Simulation summary

Compound  Space group  Case  Functional  Work function [eV]
HfZr3N2  Amm2  (010) surface  r²SCAN  3.32
BaGa2Si2  Cmcm  (100) facet, film thickness 8.5 Å  GGA-PBEsol  3.53